Compound	Symmetry	Theory	Relative decrease in electron velocity between the peak-velocity field and twice that field [%]	Peak drift velocity v$_{p}$ of electrons [10⁷ cm/s]	Field strength at which the electron drift velocity rises to 90% of its maximum [kV/cm]	Monte Carlo electron mobility along the field [cm²/(V s)]	Field E$_{peak}$ of maximum electron drift velocity [kV/cm]	Mean electron energy ⟨E⟩ (F = 100 kV/cm) [eV]
Zn$_{4}$SeS$_{3}$	I$\bar{4}$2m, No. 121	ensemble Monte Carlo (on r2SCAN's valleys corrected by HSE06)	32	1.84	46	540	59	0.866
MgCdZn$_{2}$Se$_{4}$ (magnesium cadmium zinc selenide)	I$\bar{4}$2m, No. 121	ensemble Monte Carlo (on r2SCAN's valleys corrected by HSE06)	30	1.79	31	630	40	1.088